| Formula | Symmetry | System | Functional | Remark | Result |
|---|---|---|---|---|---|
| WPt2 | I4/mmm | - | GAM | doubtful | mean carrier speed at the Fermi energy 1.912 10⁵ m/s |
| Pt$_2$YCa | P4/mmm | uniaxial [001] strain of +0.75% | rSCAN | doubtful | mean carrier speed at the Fermi energy 7.071 10⁵ m/s |
| VTe2 | R3m | at 0.5 GPa | DFT-LDA | - | mean carrier speed at the Fermi energy 2.128 10⁵ m/s |
| CdPd | Pm$\bar{3}$m | at the lattice parameters of PdIn | TM | doubtful | mean carrier speed at the Fermi energy 7.660 10⁵ m/s |
| TiTe3 | P4/mmm | on the lattice of SnTe3 | DFT (PBEsol) | doubtful | mean carrier speed at the Fermi energy 3.831 10⁵ m/s |
| FeSi | Pm$\bar{3}$m | +1% equibiaxial strain in (110) | TM | doubtful | mean carrier speed at the Fermi energy 1.519 10⁵ m/s |
| WCu3 | Fm-3m | -3.6% biaxial strain in the (001) plane | r2SCAN meta-GGA | - | mean carrier speed at the Fermi energy 3.615 10⁵ m/s; E$_{strain}$ 0.533 meV per atom; mean in-plane stress (negative in compression) -0.081 GPa |
| SnTi$_3$ | Pm$\bar{3}$m | -1.6% equibiaxial strain in (001) | DFT (PBEsol) | - | mean carrier speed at the Fermi energy 1.923 10⁵ m/s; E$_{strain}$ 1.931 meV per atom; mean in-plane stress (negative in compression) -0.992 GPa |
| La2TeS | R3m | - | DFT (PBEsol) | - | mean carrier speed at the Fermi energy 3.069 10⁵ m/s; polycrystalline shear modulus in the Voigt-Reuss-Hill approximation 36.54 GPa; Hill-averaged Young's modulus 93.68 GPa; elastic stiffness c11 104.0 GPa; elastic stiffness c12 44.07 GPa; elastic stiffness c13 58.49 GPa |
| CrCoPt2 | P4/mmm | - | r2SCAN meta-GGA | doubtful | mean carrier speed at the Fermi energy 2.788 10⁵ m/s |